DFT results

intermetallic ZrCoGa in #189; DFT-r2SCAN; unsigned quadrupole coupling constant (QCC) of Co 41.2 MHz; highest ν_NQR(Co) 7.91 MHz
K2Al2As2O7 in P-3m1; DFT-r2SCAN; unsigned quadrupole coupling constant (QCC) of Al 5.00 MHz; highest ν_NQR(Al) 1.50 MHz; electric field gradient V_zz at As -25.6 ×10²¹ V/m²; asymmetry parameter of the electric field gradient at As 0.00; unsigned quadrupole coupling constant (QCC) of As 192 MHz; highest ν_NQR(As) 96.2 MHz
Ag2PbGeSe4 in I222; r²SCAN+rVV10; unsigned quadrupole coupling constant (QCC) of Ge 3.23 MHz; highest ν_NQR(Ge) 0.532 MHz; electric field gradient V_zz at Se 25.9 ×10²¹ V/m²; asymmetry parameter of the electric field gradient at Se 0.27
Fr3InAs2 (francium indium arsenide) in #72; r²SCAN+rVV10; unsigned quadrupole coupling constant (QCC) of As 120 MHz; highest ν_NQR(As) 60.5 MHz
MgNiP2O7 in P-1; r²SCAN+U; unsigned quadrupole coupling constant (QCC) of Ni 34.9 MHz; highest ν_NQR(Ni) 18.4 MHz
K2AgNbS4 (potassium silver niobium sulfide) in #70; r²SCAN+rVV10; unsigned quadrupole coupling constant (QCC) of S 8.04 MHz; highest ν_NQR(S) 4.12 MHz
LiSr2AtO6 in #12; DFT-r2SCAN; unsigned quadrupole coupling constant (QCC) of Sr 26.7 MHz; highest ν_NQR(Sr) 4.35 MHz; electric field gradient V_zz at At 1.00 ×10²¹ V/m²; asymmetry parameter of the electric field gradient at At 0.48
Sc2Ir5ZnSi2 in P4/mbm; DFT-r2SCAN; unsigned quadrupole coupling constant (QCC) of Zn 2.37 MHz; highest ν_NQR(Zn) 0.710 MHz; electric field gradient V_zz at Si -1.72 ×10²¹ V/m²
Zn2InAsO6 in #15; DFT-r2SCAN; unsigned quadrupole coupling constant (QCC) of In 199 MHz; highest ν_NQR(In) 33.1 MHz; electric field gradient V_zz at As -5.33 ×10²¹ V/m²; asymmetry parameter of the electric field gradient at As 0.69; unsigned quadrupole coupling constant (QCC) of As 40.1 MHz; highest ν_NQR(As) 21.6 MHz
BaBeP2O7 in P-1; DFT-r2SCAN; unsigned quadrupole coupling constant (QCC) of Be 0.188 MHz; highest ν_NQR(Be) 0.108 MHz
K2MgSiTe4 in I-42m; r²SCAN+rVV10; unsigned quadrupole coupling constant (QCC) of Mg 3.46 MHz; highest ν_NQR(Mg) 1.04 MHz; electric field gradient V_zz at Si -0.136 ×10²¹ V/m²; asymmetry parameter of the electric field gradient at Si 0.00; electric field gradient V_zz at Te 47.7 ×10²¹ V/m²; asymmetry parameter of the electric field gradient at Te 0.28